ZnPt (P-6m2)
functional: BLYP
basal-plane resistivity scaling figure of merit (ρ0λ): 9.282 10⁻¹⁶ Ω m²
bulk resistivity × MFP, c direction: 8.251 10⁻¹⁶ Ω m²

Cs3La3Si2Cl4 (Cc)
functional: LDA
hole conductivity effective mass (directional harmonic mean): 1.863 m_0

Mo8P5 (Pm)
functional: r²SCAN
vF (rms): 2.92 10⁵ m/s

BaMn2SbAs (I4mm)
functional: r²SCAN
net magnetization: 0.0 Bohr magnetons per atom